Task: estimate the DFT-PBEsol result for a neutral Ce vacancy in Ce2MgSi2 [P4/mbm] (periodic cell with 30 atoms).
Answer: DOS within ~0.4 eV of EF 3.317 states/eV per atom, net μ_spin per cell 4.801 Bohr magnetons and maximum site-projected spin moment 0.430 Bohr magnetons

Q: What does PBEsol+D3(BJ) give for SnAu2H8 [P-1]?
A: The DOS within ~0.4 eV of EF is 0.039 states/eV per atom.

Task: estimate the r2SCAN+SOC result for a neutral Pd antisite on the In site in InAu2Pd [I-4m2] (periodic cell with 32 atoms).
Answer: DOS within ~0.4 eV of EF 0.340 states/eV per atom

Task: estimate the BEEF-vdW result for Y3Au4Si4 [Immm].
Answer: DOS within ~0.4 eV of EF 0.383 states/eV per atom

Q: What does DFT-r2SCAN give for RhTi [Cmcm] (keeping the VRh lattice)?
A: The DOS within ~0.4 eV of EF is 0.824 states/eV per atom.

Q: What does DFT-r2SCAN give for Ca substituting for Sr (next to 4 In and 3 Sn) in Sr2InSn [P21/m] (1 in 16)?
A: The DOS within ~0.4 eV of EF is 0.483 states/eV per atom.

Task: estimate the DFT (LDA) result for a neutral Al vacancy (10-fold site) in Al9Fe2Ba [P6/mmm] (periodic cell with 24 atoms).
Answer: DOS within ~0.4 eV of EF 0.550 states/eV per atom

Task: estimate the DFT-PBEsol result for a substitutional Cd impurity at the Mg site in Ir4Sc2Mg2B [I4/mmm] (substituted fraction x = 1/8).
Answer: DOS within ~0.4 eV of EF 0.299 states/eV per atom

Q: What does optB88-vdW give for a sheet of Hf2TaSSe5 (remark: doubtful)?
A: The DOS within ~0.4 eV of EF is 0.395 states/eV per atom.

Q: What does r2SCAN+D3(BJ) give for a neutral S vacancy (site 3 of 5) in Sn3TiS5Se3 [P1] (periodic cell with 24 atoms)?
A: The DOS within ~0.4 eV of EF is 0.159 states/eV per atom.

Q: What does DFT-PBEsol give for Ge2Si5C5Sn2 [R3m] (remark: doubtful: it relaxed to a cell whose proportions differ from the given one's by over 8%)?
A: The DOS within ~0.4 eV of EF is 0.146 states/eV per atom.

Task: estimate the DFT-r2SCAN result for a substitutional Ag impurity at the Ti site in NiTi3Zr3Sb2 [P31m] (substituted fraction x = 1/9).
Answer: DOS within ~0.4 eV of EF 0.835 states/eV per atom

Task: estimate the SCAN+rVV10 result for GaCo9Sc2 [P4/mmm].
Answer: DOS within ~0.4 eV of EF 0.433 states/eV per atom, spin polarisation of the electronic states near the Fermi level -57.89 % and maximum site-projected spin moment 1.636 Bohr magnetons

Q: What does vdW-DF-cx give for Mn4BrClI10 [Imm2]?
A: The DOS within ~0.4 eV of EF is 0.670 states/eV per atom, the spin polarisation of the electronic states near the Fermi level is 77.15 % and the maximum site-projected spin moment is 3.961 Bohr magnetons.

Task: estimate the optPBE-vdW result for theta-MnN ((001)-plane biaxial strain: +2.4%, cell clamped out of plane).
Answer: DOS within ~0.4 eV of EF 0.448 states/eV per atom, maximum site-projected spin moment 3.218 Bohr magnetons, strain energy 15.03 meV per atom and avg. in-plane stress (+ = tension) 10.26 GPa
In experiments on unstrained MnN (θ, tetragonally distorted rocksalt, I4/mmm), the ordered moment is 3.3 μB (for Mn, 298 K, neutron powder diffraction).

Task: estimate the LDA+SOC result for Ir6TiHf2Sc3 [Cmmm].
Answer: DOS within ~0.4 eV of EF 0.590 states/eV per atom

Q: What does v2-sregTM give for Ni4Pt [I4/mmm] (in the ferromagnetic phase)?
A: The DOS within ~0.4 eV of EF is 1.283 states/eV per atom, the spin polarisation of the electronic states near the Fermi level is -62.94 % and the maximum site-projected spin moment is 0.706 Bohr magnetons.

Q: What does DFT-PBEsol give for AlMoNb2 [P4/mmm]?
A: The DOS within ~0.4 eV of EF is 0.749 states/eV per atom and the ΔE relative to the Fm-3m configuration is -78.26 meV per atom.

Q: What does optPBE-vdW give for a neutral Se antisite on the Si site in Y8Si3Te3Se [R-3m] (periodic cell with 30 atoms)?
A: The DOS within ~0.4 eV of EF is 0.430 states/eV per atom.

Q: What does HISS give for Ag substituting for Au (next to 6 Au and 6 Pd) in Pd2Au7 [P-31m] (1 in 21)?
A: The DOS within ~0.4 eV of EF is 0.237 states/eV per atom.

Q: What does r2SCAN+D3(BJ) give for SnLa4S3 [I4/mmm]?
A: The DOS within ~0.4 eV of EF is 0.433 states/eV per atom.

Q: What does DFT-HSE06 give for FeCrV2 [C2]?
A: The DOS within ~0.4 eV of EF is 0.464 states/eV per atom.

Q: What does DFT-PBEsol give for GaAlNi3Ta [Pmm2]?
A: The DOS within ~0.4 eV of EF is 0.669 states/eV per atom and the ΔE relative to the Pmmm configuration is 1.209 meV per atom.

Q: What does DFT-r2SCAN give for Ga12AuPd11Mg6Ca6 [P31m]?
A: The DOS within ~0.4 eV of EF is 0.396 states/eV per atom.

Task: estimate the DFT-r2SCAN result for PdPt3Fe4 [P4/mmm].
Answer: DOS within ~0.4 eV of EF 0.587 states/eV per atom, spin polarisation of the electronic states near the Fermi level -52.03 % and maximum site-projected spin moment 3.176 Bohr magnetons

Q: What does r2SCAN+rVV10 give for a substitutional Pb impurity at the In site (12-fold site) in In4Ca3Ge2 [P31m] (substituted fraction x = 1/12)?
A: The DOS within ~0.4 eV of EF is 0.339 states/eV per atom.

Q: What does DFT-PBEsol give for Zn4Ga2MgAl [C2/m] (2 + 2 superlattice)?
A: The DOS within ~0.4 eV of EF is 0.310 states/eV per atom.

Q: What does DFT-HSE06 give for a neutral O interstitial in RhMg2 [Cmcm] (periodic cell with 36 atoms)?
A: The DOS within ~0.4 eV of EF is 0.233 states/eV per atom.

Task: estimate the v2-sregTM result for Ag4Mg6SrBa [Pmma] (2/2 superlattice).
Answer: DOS within ~0.4 eV of EF 0.551 states/eV per atom

Task: estimate the N12 result for a neutral Te vacancy (next to 2 La and 4 Sr) in La4SrTe5 [I4/mmm] (periodic cell with 30 atoms).
Answer: DOS within ~0.4 eV of EF 1.143 states/eV per atom

Q: What does HSEsol give for a neutral C interstitial in Pd7Au6Sn3 [P4/mmm] (32-atom cell)?
A: The DOS within ~0.4 eV of EF is 0.284 states/eV per atom.

Task: estimate the DFT-r2SCAN result for MgY3Al2 [P4/mmm].
Answer: DOS within ~0.4 eV of EF 0.531 states/eV per atom